Simulation summary

Y₈B₉F₈ [Amm2] by r²SCAN+rVV10 → ratio of the second-greatest to the greatest of the three principal plasma energies 0.55
Cr₃SeCl₇ [P3m1], double counting: following, kelvin: 600 by PBEsol+DMFT at 600 K → magnetic ions' share of the states at the poorer edge of the gap by DMFT, taken as 0 if there is no gap or a wide band sets it 64 %, mean lasting moment of the Cr atoms by DMFT 3.1 μB
ordered Sr₀.₇₅Ca₀.₂₅O [Pm-3m] by r2SCAN → density 4.64 g/cm³, energy above competing phases 37 meV/atom, cohesive energy 5.35 eV/atom
K₂BaOTe [Cmcm] by r2SCAN → volume 31.0 Å³/atom